Within MACE-MPA-0 (machine-learned potential), Y2SiSe (#166) is found to have a lowest optical phonon at the zone centre (negative if imaginary) of 112.0 cm⁻¹.